{"compound": "silver(111)–calcium molybdate (001) interface", "method": "r2SCAN+rVV10", "remark": "this method failed a lab check: a work of adhesion's change between two substrates", "ideal work of separation [J m-2]": 0.50, "work of adhesion (capped at twice the metal surface energy) [J m-2]": 0.50, "wetting angle [°]": 127}
{"compound": "P21/c CaTiSiO5(100) on P63/mmc BaAgSb(0001)", "method": "r2SCAN+rVV10", "ideal work of separation [J m-2]": 0.744, "minimum distance across the interface d_min [Å]": 2.51, "dipole-induced potential shift at the interface [eV]": 2.20}
{"compound": "potassium chloride (110)/RbPrSe2(10-14) stack", "method": "r2SCAN+rVV10", "ideal work of separation [J m-2]": 0.365, "minimum distance across the interface d_min [Å]": 3.00, "dipole-induced potential shift at the interface [eV]": -0.360}
{"compound": "NdCd(110)/gold(111) stack, fit 2", "method": "r2SCAN+rVV10", "ideal work of separation [J m-2]": 2.75, "minimum distance across the interface d_min [Å]": 2.76, "contact potential difference (CPD) [eV]": -1.76}
{"compound": "R3m NiS(10-11) on Cmcm Zr3AlN(001)", "method": "r2SCAN+rVV10", "ideal work of separation [J m-2]": 3.06, "minimum distance across the interface d_min [Å]": 2.26, "contact potential difference (CPD) [eV]": 1.58}
{"compound": "Bi3Se4(0001)/V3Sb(111) stack", "method": "r2SCAN+rVV10", "ideal work of separation [J m-2]": 2.84, "minimum distance across the interface d_min [Å]": 2.37, "contact potential difference (CPD) [eV]": 1.18}
{"compound": "Nb4N5(100)/silver(100) stack", "method": "r2SCAN+rVV10", "ideal work of separation [J m-2]": 1.40, "minimum distance across the interface d_min [Å]": 2.36, "contact potential difference (CPD) [eV]": -1.13}
{"compound": "I41/amd Zr9S2(110) on P63/mmc WSe2(0001)", "method": "r2SCAN+rVV10", "remark": "this method failed a lab check: work of separation", "ideal work of separation [J m-2]": 1.16}
{"compound": "KHoS2(10-14)/zinc selenide (110) stack", "method": "r2SCAN+rVV10", "ideal work of separation [J m-2]": 0.550, "minimum distance across the interface d_min [Å]": 2.39, "dipole-induced potential shift at the interface [eV]": -1.19}
{"compound": "Ge2ON2(110)/tungsten diselenide (0001) stack", "method": "r2SCAN+rVV10", "ideal work of separation [J m-2]": 0.350, "minimum distance across the interface d_min [Å]": 2.85, "dipole-induced potential shift at the interface [eV]": 0.789}
{"compound": "Sr3SnO(110)/Nb3B4(011) stack, fit 3", "method": "r2SCAN+rVV10", "ideal work of separation [J m-2]": 1.71, "minimum distance across the interface d_min [Å]": 2.39, "contact potential difference (CPD) [eV]": -3.60}
{"compound": "P-31m Ta2N(10-10) on P4/mmm TiAl(001)", "method": "r2SCAN+rVV10", "ideal work of separation [J m-2]": 4.73, "minimum distance across the interface d_min [Å]": 2.03, "contact potential difference (CPD) [eV]": -0.485}
{"compound": "titanium disilicide (010) [Fddd]/zinc tin arsenide (110) stack", "method": "r2SCAN+rVV10", "remark": "this method failed a lab check: work of separation", "ideal work of separation [J m-2]": 1.45}
{"compound": "Cmcm ScGe2(021) on F-43m ZnS(110), fit 2", "method": "r2SCAN+rVV10", "remark": "this method failed a lab check: work of separation", "ideal work of separation [J m-2]": 0.980}
{"compound": "NbPd3(001)/calcium titanate (010) stack", "method": "r2SCAN+rVV10", "remark": "this method failed a lab check: work of separation", "ideal work of separation [J m-2]": 2.65}
{"compound": "P-3m1 Mg3Sb2(0001) on P-3m1 HfSe2(0001)", "method": "r2SCAN+rVV10", "ideal work of separation [J m-2]": 0.688, "minimum distance across the interface d_min [Å]": 2.74, "dipole-induced potential shift at the interface [eV]": -2.06}